compound	symmetry	system	method	result
AgAsO3	C2/m	(110) face, 12.2 Å film	TASK	surface EA 4.37 eV
ScY3O6	Ia-3	(110) face, terminated by YO3 over 2 Y, from the bulk band edges	r2SCAN	surface EA 0.48 eV
LaCsP4O12	P21	(001) face, terminated by O (out of PO) over P (out of PO) and O, from the bulk band edges	HSE06	surface EA 2.23 eV
SrNi(SeO4)2	R-3	(0001) surface, ending in half a plane of Sr over O, from the bulk band edges	HSE06	surface EA 1.68 eV
AlInN2	Pmc21	(010) face, terminated by InN over Al, from the bulk band edges	r2SCAN	surface EA 3.71 eV
ZrSrF6	Cmme	(110) face, terminated by F over F and F, from the bulk band edges	HSE06	surface EA 1.75 eV
CaK2Br4	-	film, in (100) orientation,, about 12 Å thick (on the ordered crystal's own axes), with I for the outermost Br	LDA	EA 2.31 eV
Ba3NiSb2O9	P63/mmc	(10-11) surface, ending in half a plane of Ni over Ba2O5, from the bulk band edges	r²SCAN+U	surface EA 1.93 eV